Simulation summary

## Ba-Sr-Ag compound Ba2SrAg (P4mm), lattice parameters set to Ba2SrZn values
DFT (PBEsol) results
resistivity–mean free path product in the basal plane: 25.22 10⁻¹⁶ Ω m²
ρλ along the c-axis: 32.16 10⁻¹⁶ Ω m²